compound & space group & functional & shortfall of the RPA's cohesive energy [eV per atom] \\
\hline
Mg2TeSe & P-4m2 & derived from diffusion Monte Carlo on cohesion (with LDA's fixed nodes) and from the RPA on formation and cohesion (on r2SCAN's orbitals) & 0.18 \\